At the r²SCAN level, Ga4Ir3MnCa2 (space group P-4m2, #115) shows a volume of the conventional unit cell of 181.9 Å³ and a number of formula units Z of 1.
At the PBE+D3(BJ) level, BiMg2Te2 (space group P63/mmc, #194) shows a volume of the conventional unit cell (10 atoms) of 282.8 Å³ and a volume per atom of 28.28 Å³.
At the PET-OMAD-S (machine-learned potential) level, Pt2CuGa (space group Fmmm) shows a volume of the conventional unit cell of 219.9 Å³ and a number of formula units Z of 4.
At the r²SCAN level, GaLiNiSr (space group R3m, #160) shows a volume of the conventional unit cell (hexagonal axes, 12 atoms) of 250.3 Å³.
According to PET-MAD-S 1.6 (machine-learned potential), Ag4AuCu (space group C2/m, #12) has a volume of the conventional unit cell (12 atoms) of 198.4 Å³.
According to r²SCAN, AlLaF6 (space group Fm-3m, #225) has a volume of the conventional unit cell of 565.0 Å³ and a number of atoms in the cell of 32.
According to r2SCAN+U, Rb2Ba2Ni3O9 (space group P-6m2) has a volume of the conventional unit cell (32 atoms) of 568.0 Å³.
At the MACE-MPA-0 (machine-learned potential) level, AuNiZr2 (space group Pmc21, #26) shows a volume of the conventional unit cell of 150.5 Å³ and a number of formula units Z of 2.
At the PBEsol level, HfSn3Zr4N2 (space group Fmmm) shows a volume of the conventional unit cell of 757.8 Å³, a number of atoms in the cell of 40 and a volume per atom of 18.94 Å³.
At the PBEsol level, Al4Ag5Mg (space group P4/mmm, #123) shows a volume of the conventional unit cell of 165.0 Å³ and a number of atoms in the cell of 10.
At the PBEsol level, SrPdAuAsBi (space group P4/nmm, #129) shows a volume of the conventional unit cell of 234.5 Å³ and a number of atoms in the cell of 10.
According to r2SCAN+U, U2BaO6 (space group P4/mmm, #123) has a volume of the conventional unit cell of 158.8 Å³ and a number of formula units Z of 1.